{"formula": "Na4OI2", "sg": "I4/mmm", "xc": "r²SCAN+D4", "formation energy per atom [eV per atom]": -1.6}
{"formula": "Nb4GaC2As", "sg": "P-6m2", "xc": "r²SCAN", "reflectance at a wavelength of 450 nm [%]": 50, "reflectance at a wavelength of 550 nm [%]": 52, "reflectance at a wavelength of 633 nm [%]": 49, "reflectance at a wavelength of 650 nm [%]": 49}
{"formula": "InBiO4", "sg": "Cmmm", "xc": "PBEsol", "B_0 [GPa]": 148}
{"formula": "InGaN2 (100) (Pmc21) [wurtzite (11-20)]/CdGeAs2 (100) (I-42d) heterointerface", "xc": "r²SCAN+rVV10 with HSE06 band edges", "valence-band edge of InGaN2 above that of CdGeAs2 [eV]": -0.81, "conduction-band edge of InGaN2 above that of CdGeAs2 [eV]": 0.33}
{"formula": "Ba2HfTiO6", "sg": "P4mm", "case": "Nb substitutional on Ti", "xc": "HSE06", "remark": "further charges may be stable", "E(0/+) - E_VBM [eV]": 3.52, "E_CBM - E(0/+) [eV]": 0.54}
{"formula": "C9H7NS2", "sg": "P21/c", "xc": "r²SCAN+rVV10", "S 3p PDOS per atom integrated over occupied states": 4.1, "centroid of the occupied S 3p PDOS (E_VBM = 0) [eV]": -2.75}
{"formula": "KCaP3O9", "sg": "Pnma", "xc": "r²SCAN", "K-site V_zz [×10²¹ V/m²]": -0.89, "η_Q(K)": 0.88, "K NQCC (absolute value) [MHz]": 1.29, "max. NQR freq. (K) [MHz]": 0.724, "Ca-site V_zz [×10²¹ V/m²]": 1.09, "η_Q(Ca)": 0.75}
{"formula": "Sr2Cu3AuAs4", "sg": "P-4m2", "xc": "r²SCAN", "ω_p [eV]": 4.31, "Fermi velocity v_F (rms) [×10⁵ m/s]": 6.07, "resistivity–mean free path product (ρλ) [×10⁻¹⁶ Ω m²]": 17.9, "smallest principal plasma frequency [eV]": 2.34, "highest plasma frequency ω_p in any direction [eV]": 5.02, "product of bulk resistivity and mean free path (ρ_0λ) along the optimal axis [×10⁻¹⁶ Ω m²]": 13.5}
{"formula": "MgHf2Au2", "sg": "P4/mbm", "xc": "r²SCAN", "colour parameter L*": 79, "CIELAB red-green coordinate a*": 4, "color parameter b*": 2, "chroma (C*_ab)": 5}
{"formula": "TmPdGa2(001) surface", "sg": "Cmcm", "case": "outermost layer Ga, subsurface TmPd", "xc": "r²SCAN", "surface energy per unit area [J m-2]": 1.5}
{"formula": "CaCuGeO4·H2O", "sg": "P21/c", "xc": "r²SCAN+U", "Ge NQCC (absolute value) [MHz]": 21.8, "max. NQR freq. (Ge) [MHz]": 3.49}
{"formula": "Mg2MnGa3", "sg": "Cmcm", "xc": "r²SCAN", "remark": "metallic, and in good metals electrons carry most of the heat", "bulk/shear modulus ratio": 1.52, "speed of sound (longitudinal) [km/s]": 4.81, "shear-wave speed c_s [km/s]": 2.85, "average elastic wave velocity v_m [km/s]": 3.16, "Debye temperature θ_D [K]": 366, "amorphous limit of the lattice thermal conductivity [W/mK]": 0.89}
{"formula": "AgPdSbSe3", "sg": "P212121", "xc": "r²SCAN+rVV10", "mean Bader atomic volume of silver [Å³]": 20.2, "mean Bader atomic volume of palladium [Å³]": 19.7, "mean Bader atomic volume of antimony [Å³]": 24.7, "mean Bader atomic volume of selenium [Å³]": 25.7}
{"formula": "AgZnAsS3", "sg": "Cc", "xc": "r²SCAN", "elastic constant C46 [GPa]": -8.8}
{"formula": "Ga2TeSH2", "sg": "P1", "xc": "HSE06+D3(BJ)", "remark": "doubtful: the cell is unstable against strain in DFT", "G_H [GPa]": 14.21, "Hill-averaged Young's modulus [GPa]": 34.19, "Poisson's ratio (Voigt–Reuss–Hill average)": 0.203}
{"formula": "MgAl2O4 spinel", "xc": "optB88-vdW", "B_0 [GPa]": 188, "experiment": "bulk modulus = 196.2 GPa"}